First-principles data

Compound  Functional  Thermoelectric power factor (PF) anisotropy ratio, best/worst axis, with electron doping optimized for the best axis (T = 600 K)  Ratio of the maximum p-type power factor along the best axis to the worst-axis power factor at the same carrier concentration and 600 K  Nv*K* at 600 K for a hole density of 10²¹ cm⁻³
B1 CdS  Boltzmann transport at a constant relaxation time (r²SCAN's bands fitted to HSE06's, with spin-orbit coupling)  1.0  1.0  31.3